Compound & Space group & Theory & Result \\
\hline
Ga5P4Sb & I-4m2 & r²SCAN & unit cell volume 435.9 Å³; number of formula units Z 2 \\
monoclinic Hg$_2$Zn$_3$S$_3$Se$_2$ & Cm & PET-OMat-S (machine-learned potential) & conventional cell volume 482.9 Å³; number of formula units Z 2 \\
tetragonal CrHfN$_2$ & P4/mmm & GGA-PBE & unit cell volume 42.48 Å³; number of atoms in the cell 4 \\
orthorhombic TaNbP$_2$ & Imm2 & PET-OMAD-S (machine-learned potential) & cell volume 124.1 Å³; number of formula units Z 2; volume per atom 15.51 Å³ \\
GaAl4AsSb4 & R3m & PET-OMAD-S (machine-learned potential) & volume of the unit cell (hexagonal axes) 836.0 Å³; number of atoms in the cell 30; volume per atom 27.87 Å³ \\
monoclinic NiMn$_3$S$_6$ & C2/m & r²SCAN & conventional cell volume 343.8 Å³; number of formula units Z 2 \\
pyrochlore Lu$_2$Ge$_2$O$_7$ & Fd$\bar{3}$m & r²SCAN & unit cell volume (Z = 8) 945.1 Å³ \\
orthorhombic Co$_3$Ni$_3$Pt$_2$ & Pmmm & EAM (force field) & volume of the unit cell 93.31 Å³; number of formula units Z 1; volume per atom 11.66 Å³ \\
tetragonal Ni$_2$Cu & I4$_1$/amd & EAM (force field) & unit cell volume (Z = 8) 273.3 Å³; volume per atom 11.39 Å³ \\
chalcopyrite CuInTe$_2$ & - & PET-OMat-S (machine-learned potential) & unit-cell volume (16 atoms) 498.8 Å³ \\
trigonal In$_2$SbTe$_5$ & P$\bar{3}$m1 & r2SCAN+rVV10 & unit-cell volume (48 atoms) 1621 Å³ \\
trigonal GeSi$_3$O$_8$ & P3 & GGA-PBE & cell volume V (12 atoms) 199.9 Å³ \\